{"compound": "cubic perovskite potassium calcium fluoride", "method": "r2SCAN", "volume of the conventional unit cell [Å³]": 86.71, "number of formula units Z": 1, "volume per atom [Å³]": 17.34}
{"compound": "orthorhombic GaAl3P2As2", "space_group": "Cmm2", "method": "r2SCAN", "volume of the conventional unit cell [Å³]": 345.5, "number of formula units Z": 2}
{"compound": "monoclinic Np2O2Cl4F", "space_group": "C2/m", "method": "r²SCAN+U", "volume of the conventional unit cell [Å³]": 844.6, "number of atoms in the cell": 36}
{"compound": "orthorhombic CrHfO5", "space_group": "Pnna", "method": "r²SCAN+rVV10", "volume of the conventional unit cell (28 atoms) [Å³]": 349.7, "volume per atom [Å³]": 12.49}
{"compound": "tetragonal TiGeO4", "space_group": "I-4m2", "method": "r2SCAN", "volume of the conventional unit cell (12 atoms) [Å³]": 132.4}
{"compound": "SrCrReO6", "space_group": "P312", "method": "r²SCAN+U", "volume of the conventional unit cell [Å³]": 121.5, "number of formula units Z": 1}
{"compound": "tetragonal Fe2Co5Zn", "space_group": "I4/mmm", "method": "MACE-MPA-0 (machine-learned potential)", "volume of the conventional unit cell [Å³]": 187.1, "number of formula units Z": 2}
{"compound": "cubic CsK2Bi", "space_group": "Fm-3m", "method": "PBEsol", "volume of the conventional unit cell [Å³]": 659.0, "number of atoms in the cell": 16, "volume per atom [Å³]": 41.19}
{"compound": "tetragonal NiTa", "space_group": "P4/nmm", "method": "SevenNet-l3i5 (machine-learned potential)", "volume of the conventional unit cell (4 atoms) [Å³]": 57.80}
{"compound": "Pd4Cu", "space_group": "I4/mmm", "method": "HSE06", "volume of the conventional unit cell [Å³]": 144.1, "number of atoms in the cell": 10}
{"compound": "CuCo2O3(OH)", "space_group": "Pmn21", "method": "r²SCAN+U", "volume of the conventional unit cell [Å³]": 140.5, "number of formula units Z": 2}
{"compound": "orthorhombic sodium metasilicate", "space_group": "Cmc2_1", "method": "MACE-MPA-0 (machine-learned potential)", "volume of the conventional unit cell [Å³]": 320.5, "number of formula units Z": 4}
{"compound": "trigonal K3ClBr2", "space_group": "P-3m1", "method": "LDA", "volume of the conventional unit cell (6 atoms) [Å³]": 185.6, "volume per atom [Å³]": 30.94}
{"compound": "orthorhombic NbMo2C2N", "space_group": "Amm2", "method": "optPBE-vdW", "volume of the conventional unit cell (Z = 2) [Å³]": 128.9}
{"compound": "hexagonal chromium nitride", "space_group": "P6_3/mmc", "method": "PBEsol", "volume of the conventional unit cell (8 atoms) [Å³]": 62.87}
{"compound": "CsVS2", "space_group": "I4122", "method": "r²SCAN+rVV10", "volume of the conventional unit cell [Å³]": 1029, "number of formula units Z": 8}
{"compound": "KLaTiO4", "space_group": "P4/nmm", "method": "PBEsol", "volume of the conventional unit cell (Z = 2) [Å³]": 195.3}
{"compound": "hexagonal YMg7", "space_group": "P-6m2", "method": "r2SCAN", "volume of the conventional unit cell (Z = 1) [Å³]": 194.3}
{"compound": "Na2AgRhCl6", "space_group": "R3", "method": "r2SCAN", "volume of the conventional unit cell (hexagonal axes, Z = 3) [Å³]": 742.8}
{"compound": "WRuNi2", "space_group": "I-4m2", "method": "r²SCAN+rVV10", "volume of the conventional unit cell (8 atoms) [Å³]": 99.62}
{"compound": "orthorhombic Li2CdGeO4", "space_group": "Pmn2_1", "method": "PBE", "volume of the conventional unit cell (Z = 2) [Å³]": 193.9}
{"compound": "FeSn5", "space_group": "I4/mcm", "method": "PBEsol", "volume of the conventional unit cell (Z = 4) [Å³]": 554.9}
{"compound": "ZrW2O8", "space_group": "P213", "method": "r2SCAN", "volume of the conventional unit cell [Å³]": 781.0, "number of formula units Z": 4}
{"compound": "monoclinic Li20Al4H7F25", "space_group": "Cm", "method": "r2SCAN", "volume of the conventional unit cell (112 atoms) [Å³]": 1054, "volume per atom [Å³]": 9.410}
{"compound": "Mg4ZrAg", "space_group": "P4/mmm", "method": "TM", "volume of the conventional unit cell (Z = 1) [Å³]": 121.7}
{"compound": "CoAlO3", "space_group": "R-3", "method": "PET-MAD-S 1.6 (machine-learned potential)", "volume of the conventional unit cell (hexagonal axes) [Å³]": 255.3, "number of atoms in the cell": 30}
{"compound": "C14 ZrAl2", "space_group": "P63/mmc", "method": "LDA", "volume of the conventional unit cell (12 atoms) [Å³]": 202.9}
{"compound": "tetragonal Ba2HgCuO4", "space_group": "P4/mmm", "method": "PET-OMat-S (machine-learned potential)", "volume of the conventional unit cell [Å³]": 151.8, "number of atoms in the cell": 8}
{"compound": "Ga3AlN2As2", "space_group": "Pm", "method": "MACE-MPA-0 (machine-learned potential)", "volume of the conventional unit cell (8 atoms) [Å³]": 134.7}
{"compound": "tetragonal SrZrN2", "space_group": "P4/nmm", "method": "PBEsol", "volume of the conventional unit cell (Z = 2) [Å³]": 133.2}
{"compound": "tetragonal Mg2YCo2", "space_group": "I4/mmm", "method": "HSE06", "volume of the conventional unit cell [Å³]": 202.5, "number of formula units Z": 2}
{"compound": "TiTa8", "space_group": "I4/mmm", "method": "PET-MAD-S 1.6 (machine-learned potential)", "volume of the conventional unit cell (Z = 2) [Å³]": 324.4}